First-principles data

Task: estimate the hybrid DFT (HSE06) result for a substitutional S impurity at the O site (S$_\text{O}$) in C$_{14}$H$_{14}$N$_{12}$O$_6$Zn in #2 (Wyckoff position 2i (0.06, 0.77, 0.06)).
Answer: transition level ε(+/0) measured from the VBM 0.35 eV and transition level ε(+/0) measured down from the CBM 3.79 eV